{"formula": "Cd₅ZnS₆", "sg": "Pm", "xc": "r²SCAN", "cell parameter a [angstrom]": 7.104, "lattice parameter b [angstrom]": 4.086, "cell length c [angstrom]": 10.06}